Simulation summary

When 1T-LiTiS2 [P-3m1] is calculated with PBE, the crystallographic density D_x is 3.10 g/cm³, the decomposition energy ΔE_d (compound minus competing phases) is -22 meV/atom, the cohesive energy is 4.70 eV per atom and the electronic DOS g(E_F) is 0.55 per eV per atom.